{"formula": "tetragonal Fe₂Co₄Ge₂C", "sg": "No. 139", "xc": "r2SCAN meta-GGA", "magnetization M [Bohr magnetons per atom]": 0.00}
{"formula": "BiAl3O6", "sg": "C2/m", "xc": "r2SCAN+rVV10", "magnetization M [Bohr magnetons per atom]": 0.00}